DFT results

Formula	Symmetry	Case	Method	Remark	Result	observed
6H-ZnSe(10-10) surface	-	top layer half a plane of ZnSe, then ZnSe	DFT-r2SCAN	-	γ_surf 0.7 J m⁻²	ZnSe (F-43m): surface energy 0.6 J/m² ((110) face, fracture energy, fracture experiments)
W2ZrO8	Pmn2_1	-	DFT-r2SCAN	-	static relative permittivity 10	-
cristobalite-type BPO4	-	with r2SCAN cell and atomic positions	DFT-PBEsol	on the structure from r²SCAN, of the electrons alone, at long wavelengths	refractive index 1.63; linear birefringence 0.00795	refractive index 1.597 (high-cristobalite type, at 589 nm, mean index), size of the birefringence 0.0056 (at 589 nm)
Cu2ScLuSi2	P-3m1	periodic 1/1 multilayer	SevenNet-0 (machine-learned potential)	-	Hill-averaged shear modulus GH 35.05 GPa; polycrystalline Young's modulus (Hill) 93.36 GPa; frequency of the highest optical mode at Γ in the computed cell 295.8 cm-1; Poisson's ratio νH in the Hill approximation 0.332; longitudinal sound velocity vl (polycrystalline) 4.561 km/s; transverse wave speed cT in a polycrystalline solid 2.288 km/s	-
W2AlTlO8	P-3m1	-	DFT-r2SCAN	doubtful	electron effective mass 3.19 m_0	-
Tl2SeCl6	Fm-3m	-	HSEsol	-	V/N 26 A^3/atom	-
In16Zn7HgO32	P-43m	-	r2SCANh	-	formation energy from the elements -1.7 eV atom⁻¹	-
β-Ga2O3(-201) with a ZrC overlayer	-	-	DFT-r2SCAN	-	specific interfacial energy -2.33 J m⁻²	-
film of crystalline Ta3NbC4 on HfSiO4, with 7 interfacial O atoms per nm²	-	-	DFT-r2SCAN	a learned potential made the glass; this method failed its lab check	effective gate work function φm,eff 4.571 eV	-
In17Ba2	R-3m	-	DFT-r2SCAN	-	worst-axis resistivity scaling figure of merit ρ0 × λ 19.9 ×10⁻¹⁶ Ω m²	-
AuLuS2	P6_3/mmc	-	r2SCAN+rVV10	-	energy above the convex hull 56 meV per atom; cohesion energy 5.06 eV atom⁻¹; theoretical density 7.36 g cm⁻³; ΔEf with SOC -1.410 eV atom⁻¹	-
ZnCo4Ge2	R-3m	-	DFT-r2SCAN	-	cobalt 3d occupation number per atom 8.0; barycentre of the filled part of the Co 3d band referenced to the Fermi energy -1.62 eV; zinc 3d occupation number per atom 9.9; barycentre of the filled part of the Zn 3d band referenced to the Fermi energy -7.69 eV; germanium 4s occupation number per atom 1.4; barycentre of the filled part of the Ge 4s band referenced to the Fermi energy -9.72 eV	-
β-BiF3(100) grown on rhombohedral KPrO2(0001)	-	-	r2SCAN+rVV10	-	work of separation 0.97 J m⁻²; minimum atom–atom distance between film and substrate 2.06 angstrom; interface dipole 3.38 eV	-
GeSb2Te4	R3m	nitrogen incorporated on the tellurium sublattice (N_Te), Wyck. 3a, frac. coords. 0 0 0.11	DFT-HSE06	-	transition level ε(0/−) measured from the VBM 0.00 eV; transition level ε(0/−) measured down from the CBM 0.40 eV	-
Ag2ErTbS4	Cmm2	-	DFT-r2SCAN	-	V/N 22 A^3/atom	-
Sn2ZnBeAs4	I-4	aluminum incorporated on the zinc sublattice (Al_Zn), optimal growth conditions for forming the defect	r2SCAN with HSE06 band edges	-	formation energy for EF in the middle of the band gap 0.21 eV	-